Simulation summary

According to r²SCAN+rVV10, silver tellurite in P2₁/c, monoclinic has a cell volume (Z = 4) of 352.6 Å³. According to DFT (r2SCAN), HfSn₃ intermetallic in Pmma, orthorhombic has a cell volume of 413.3 Å³ and a number of atoms in the cell of 16. According to DFT (r2SCAN), AsSe₂ in C2, monoclinic has a cell volume (24 atoms) of 694.1 Å³. At the DFT (r2SCAN) level, Rh₄Si₃P in R3, rhombohedral shows a cell volume (hexagonal axes) of 310.3 Å³, a number of atoms in the cell of 24 and a volume per atom of 12.93 Å³. At the DFT (r2SCAN) level, CsY₂F₇ (cesium yttrium fluoride) in Cmmm, orthorhombic shows a cell volume of 328.2 Å³ and a number of atoms in the cell of 20. At the MS-PBEl level, Sr₃CaS₂O₂ in Cmmm, orthorhombic shows a cell volume of 366.8 Å³ and a number of formula units Z of 2. According to hybrid DFT (HSE06), TiMnAu₆ intermetallic in C2/m, monoclinic has a cell volume (16 atoms) of 274.5 Å³. According to SevenNet-l3i5 (machine-learned potential), MgAl₂Se₄ (magnesium aluminum selenide) in Fd3̄m, cubic has a cell volume (Z = 8) of 1273 Å³.